First-principles data

Y2RuO5(O2) in P-1 was studied in r2SCAN+rVV10, where its magnetic moment equals 0.00 μB per formula unit.
BaPa2O6 in P-31m was studied in r²SCAN, where its magnetic moment per formula unit equals 0.00 μB.
ZrIn3 in Pm-3m was studied in r²SCAN, where its magnetic moment per formula unit equals 0.00 μB.
Within r²SCAN, BiAlTeO6 in P312 is found to have a net moment per formula unit of 0.00 μB.
Within r2SCAN+rVV10, SrAuSb in P-6m2 is found to have a total spin moment per formula unit of 0.00 μB.
Within r²SCAN, (C3H3N3)2(I2) in P-1 is found to have a net moment per formula unit of 0.00 μB.
Within r²SCAN, CsMnIrH6 in P213 is found to have a magnetic moment per formula unit of 0.00 μB.
Within r2SCAN+SOC, PuGa in I4/mmm (remark: another spin order may be lower) is found to have a total magnetic moment of 5.29 μB/formula unit.
NaLiEu2As2 in Ibam was studied in r²SCAN, where its net moment per formula unit equals 14.00 μB.
Within r2SCAN+rVV10, BiSb2Te3 in P-3m1 is found to have a magnetic moment per formula unit of 0.00 μB.
Within r²SCAN, Mg2Ni4GaBi in P4/mmm is found to have a net magnetic moment of 0.00 μB/formula unit.
HfTi2N3Cl3 in Pmmn was studied in r2SCAN+rVV10, where its magnetic moment equals 0.00 μB/formula unit.
MnAsO4·H2O in C2/c was studied in r2SCAN+U, where its total magnetic moment per formula unit equals 0.00 μB.
lithium lanthanum tungstate in P-1 was studied in r2SCANh, where its total spin moment equals 0.00 μB per formula unit.
Within HSE, Cr2Si9C9P4 in P3m1 is found to have a net magnetic moment of 0.00 μB/formula unit.
Within r2SCAN+U, CrGeMoO6 in P4_2nm is found to have a total spin moment of 0.00 μB per formula unit.
Hg8Zn7TiO16 in C2/m was studied in r2SCANh, where its total magnetic moment equals 0.00 μB per formula unit.
K5Au4Cd4 in I4/m was studied in r²SCAN, where its magnetic moment per formula unit equals 0.00 μB.
ThH2S in Pmmn was studied in r²SCAN, where its total spin moment equals 0.00 μB/formula unit.
ZrMoN2 in Pnma was studied in r²SCAN, where its magnetic moment per formula unit equals 0.00 μB.
Within r²SCAN, ScRuAl in Imma is found to have a total magnetic moment of 0.00 μB per formula unit.
Within r²SCAN, Li12Zn3Al3Sn2 in R3m is found to have a total spin moment of 0.00 μB per formula unit.
Within TM, Ni4P2O9 in Pnma (remark: another spin order may be lower) is found to have a total spin moment per formula unit of 8.00 μB.
Within HSE06+D3, OsHBr6 in C2/m (remark: another spin order may be lower) is found to have a total spin moment of 3.00 μB per formula unit.